Formula, Space group, Case, Functional, DP constant for holes [eV]
PoSe2, #164, "temperature: 600, bands: hse06, carriers: holes, doping: 19", "strained cells' levels (r²SCAN, without spin-orbit coupling)", 3.0
ZnSnAsP, #24, -, "strained cells' levels (r²SCAN, without spin-orbit coupling)", 1.8
LiBiSe2, #166, "temperature: 300, bands: hse06, carriers: holes, doping: 19", "strained cells' levels (r²SCAN, without spin-orbit coupling)", 2.1